Computed values

At the MACE-MPA-0 (machine-learned potential) level, the Ni-Cu-Al compound Ni<sub>5</sub>CuAl<sub>4</sub> (P4/mmm) shows a conventional cell volume (Z = 1) of 118.8 Å³.

At the DFT-HSE06 level, the copper aluminum germanide Cu<sub>6</sub>AlGe (P-6m2) shows a volume of the unit cell (8 atoms) of 100.9 Å³.

According to DFT-r2SCAN, Li<sub>6</sub>SbBi (R-3m) has a unit-cell volume (hexagonal axes) of 432.4 Å³, a number of atoms in the cell of 24 and a volume per atom of 18.02 Å³.

According to DFT-HSE06, Be<sub>2</sub>PH (Pm) has a conventional cell volume of 87.68 Å³ and a number of atoms in the cell of 8.

According to DFT-r2SCAN, the Na-Zn-Sn compound Na<sub>6</sub>ZnSn<sub>2</sub> (C2/m) has a volume of the unit cell (Z = 2) of 504.2 Å³ and a volume per atom of 28.01 Å³.

At the r2SCAN+rVV10 level, 1T-hafnium diselenide (P-3m1) shows a volume of the unit cell of 75.59 Å³ and a number of atoms in the cell of 3.

At the DFT-PBE level, LaCu2 (P6/mmm) shows a volume of the unit cell (Z = 1) of 62.56 Å³.

According to DFT (LDA), cubic hafnia has a conventional cell volume of 124.1 Å³ and a number of formula units Z of 4.

At the DFT-HSE06 level, Cu<sub>2</sub>HgGeS<sub>2</sub>Te<sub>2</sub> (Fmm2) shows a unit-cell volume of 781.8 Å³, a number of formula units Z of 4 and a volume per atom of 24.43 Å³.

At the DFT (LDA) level, Ge<sub>2</sub>Sb<sub>2</sub>O<sub>5</sub> (P-3m1) shows a volume of the conventional unit cell (Z = 1) of 126.3 Å³ and a volume per atom of 14.03 Å³.

At the DFT-r2SCAN level, WC-type ruthenium monoboride shows a volume of the conventional unit cell (2 atoms) of 20.12 Å³.

According to r2SCAN+rVV10, K<sub>2</sub>TeSe<sub>3</sub> (P2<sub>1</sub>/c) has a cell volume V of 827.3 Å³, a number of formula units Z of 4 and a volume per atom of 34.47 Å³.